r2SCAN+rVV10 run on Pm-3m NdCd(100) on I4/m Ba2CaWO6(110) finished: shortest interfacial contact distance = 2.48 Å, interface dipole = 0.617 eV
r2SCAN+rVV10 run on cubic C (100) with a cubic MgS (100) overlayer finished: shortest interfacial contact distance = 1.97 Å, interface dipole = -3.21 eV
r2SCAN+rVV10 run on t-HfO2 (001) with a cubic PtAl (100) overlayer finished: shortest interfacial contact distance = 1.82 Å, interface dipole = 0.30 eV
r2SCAN+rVV10 run on P63/mmc C(0001) on Pm-3m Ca3PN(110) finished: shortest interfacial contact distance = 2.76 Å, interface dipole = 2.04 eV
r2SCAN+rVV10 run on tetragonal Ba3TiS5 (001) with a tetragonal MnIr (110) overlayer finished: shortest interfacial contact distance = 2.39 Å, interface dipole = 0.61 eV
r2SCAN+rVV10 run on P42/mnm MoO2(001) on R-3m CdCN2(01-12) finished: shortest interfacial contact distance = 2.16 Å, interface dipole = 0.95 eV
r2SCAN+rVV10 run on cubic BaSnO3 (100) with a hexagonal MoC (10-10) overlayer finished: shortest interfacial contact distance = 2.12 Å, interface dipole = 1.03 eV
r2SCAN+rVV10 run on tetragonal KInTe2 (211) with a tetragonal TiSb2 (112) overlayer finished: shortest interfacial contact distance = 2.80 Å, interface dipole = 0.72 eV
r2SCAN+rVV10 run on I4/mmm TiAl3(001) on R-3m YOF(0001) finished: shortest interfacial contact distance = 2.06 Å, interface dipole = 1.53 eV
r2SCAN+rVV10 run on cubic CdTe (110) with a rhombohedral As (0001) overlayer finished: shortest interfacial contact distance = 3.34 Å, interface dipole = -0.0414 eV
r2SCAN+rVV10 run on tetragonal ZnP2 (001) with a trigonal Sb2Te (0001) overlayer finished: shortest interfacial contact distance = 2.71 Å, interface dipole = -0.27 eV
r2SCAN+rVV10 run on cubic LaPd3 (111) with a cubic LaNi2 (111) overlayer finished: shortest interfacial contact distance = 2.72 Å
r2SCAN+rVV10 run on tetragonal AlInAs2 (001) [zincblende (100)] with a NaCl-type ThP (100) overlayer finished: shortest interfacial contact distance = 3.05 Å, interface dipole = -1.16 eV
r2SCAN+rVV10 run on rhombohedral Ga3PO7 (11-20) with a cubic ZrN (100) overlayer finished: shortest interfacial contact distance = 2.06 Å, interface dipole = -2.96 eV
r2SCAN+rVV10 run on P42/mnm TaO2(100) on F-43m GaAs(110) finished: shortest interfacial contact distance = 1.98 Å
r2SCAN+rVV10 run on cubic Si (100) with a tetragonal Ba2CaWO6 (110) overlayer finished: shortest interfacial contact distance = 1.68 Å, interface dipole = -3.09 eV